Calculated properties

Calculations on CoVO3 (P-1) with r²SCAN+U yield a unit cell volume (Z = 2) of 100.7 Å³.

Calculations on YSc3B8 (P6/mmm) with DFT (PBEsol) yield a cell volume V of 124.2 Å³ and a number of formula units Z of 1.

With rev-vdW-DF2, we obtain for ordered GeS0.5Se0.5 (Pmn21) a conventional cell volume of 177.8 Å³ and a number of atoms in the cell of 8.

With AM05, we obtain for Ag2SnSTe2 (Cmc21) a unit cell volume of 720.4 Å³ and a number of formula units Z of 4.